Ba1 H1 Li1 O1 (P4/nmm) / SevenNet-l3i5 (machine-learned potential) / volume of the unit cell: 122.0 Å³ / number of atoms in the cell: 8
nickel tin antimonide (NiSnSb2) (P3m1) / MACE-MPA-0 (machine-learned potential) / volume of the conventional unit cell (4 atoms): 115.4 Å³
Ir1 P2 Rh1 S2 (P2_1) / HSE06 / cell volume V: 178.8 Å³ / number of formula units Z: 2
indium vanadium arsenide (In3V3As8) (Pm) / PBE / unit cell volume: 346.7 Å³ / number of atoms in the cell: 14
nickel tungsten boride (NiW3B4) (Cm) / HSE06 / unit cell volume (Z = 2): 158.8 Å³ / volume per atom: 9.924 Å³
titanium tantalum ruthenium boride (Ti2TaRu5B2) (P4/mbm) / r2SCAN / unit-cell volume: 260.2 Å³ / number of atoms in the cell: 20
S1 Te1 Ti1 (P3m1) / LDA / unit cell volume (6 atoms): 132.2 Å³ / volume per atom: 22.04 Å³
Cu2 Ge1 Hg1 S2 Te2 (Fmm2) / r2SCAN-L / volume of the conventional unit cell: 783.8 Å³ / number of formula units Z: 4 / volume per atom: 24.49 Å³
MgZnO2 (Pmn21) / PET-OMAD-S (machine-learned potential) / conventional cell volume (8 atoms): 94.91 Å³ / volume per atom: 11.86 Å³
TaNbRu2 (P4/mmm) / AM05 / volume of the unit cell: 61.98 Å³ / number of formula units Z: 1
Zr-Sn compound ZrSn2 (Fddd) / r2SCAN / unit cell volume (24 atoms): 547.9 Å³ / volume per atom: 22.83 Å³
Bi2 S2 Se1 (Immm) / r2SCAN / cell volume V (Z = 2): 301.5 Å³
Ge1 O8 Pb1 Si2 (Immm) / LAK / unit cell volume (Z = 2): 236.1 Å³
3C-silicon carbide / rev-vdW-DF2 / conventional cell volume: 83.72 Å³ / number of formula units Z: 4 / volume per atom: 10.47 Å³
magnesium silicon phosphide (MgSiP2) (Pmc2_1) / r2SCAN / unit-cell volume: 167.5 Å³ / number of formula units Z: 2
Ag2 Al1 Ga1 S1 Se3 (P1) / PBEsol / volume of the unit cell (8 atoms): 185.6 Å³
Ru2PdNiGe4 (Pm) / r2SCAN / cell volume: 118.3 Å³ / number of formula units Z: 1 / volume per atom: 14.79 Å³
Gd-Co-Pb compound GdCoPb5 (P4/mmm) / HSE06 / unit cell volume (7 atoms): 192.1 Å³
tin zinc oxide (SnZnO2) (R3m) / PBEsol / unit-cell volume (hexagonal axes): 345.9 Å³ / number of formula units Z: 6
hafnium germanate (HfGeO4) (P-4m2) / SevenNet-l3i5 (machine-learned potential) / unit cell volume (6 atoms): 65.04 Å³
titanium vanadium carbide (TiVC) (Pmn2_1) / BEEF-vdW / volume of the unit cell (Z = 2): 72.76 Å³
Sc-Pt-Ga compound ScPt2Ga (Cmcm) / PBEsol / unit-cell volume: 259.8 Å³ / number of atoms in the cell: 16
half-Heusler ScNiBi (F-43m) / PBEsol / volume of the conventional unit cell: 234.5 Å³ / number of formula units Z: 4
KAgCrCl6 (C2) / r2SCAN+U+rVV10 / unit cell volume: 478.8 Å³ / number of formula units Z: 2
mercury zinc selenide (HgZn5Se6) (Pm) / PBEsol / unit cell volume: 280.9 Å³ / number of atoms in the cell: 12
hexagonal close-packed palladium / PET-OMat-S (machine-learned potential) / volume of the conventional unit cell (2 atoms): 30.77 Å³ / volume per atom: 15.38 Å³
Nb-Ru-Ni-Al compound NbRu5NiAl5 (I-4m2) / HSEsol+SOC / unit cell volume (Z = 2): 314.8 Å³ / volume per atom: 13.12 Å³
FeSi-type PtAl / r2SCAN+rVV10 / unit cell volume (8 atoms): 115.2 Å³ / volume per atom: 14.40 Å³
In2 O16 Rb2 Te6 (P-1) / optB88-vdW / unit-cell volume (Z = 1): 454.0 Å³
As3 B1 Nb4 (P-6m2) / r2SCAN / cell volume V (8 atoms): 133.1 Å³ / volume per atom: 16.64 Å³
lithium niobium oxide (Li7Nb12O24) (P-1) / r2SCAN / volume of the unit cell (43 atoms): 468.2 Å³
Nb1 O6 P2 (Pbca) / PBEsol / unit-cell volume (Z = 4): 467.5 Å³